Q: What does r2SCAN give for orthorhombic ordered Cd0.5Zn0.5S [Pmn2_1] (remark: signs depend on the cell's orientation)?
A: The 33 component of the linear electro-optic tensor r is 2.46 pm/V, the 13 component of the linear electro-optic tensor r is -1.33 pm/V, the 23 component of the linear electro-optic tensor r is -1.26 pm/V, the 51 component of the linear electro-optic tensor r is -1.22 pm/V and the 42 component of the linear electro-optic tensor r is -1.12 pm/V.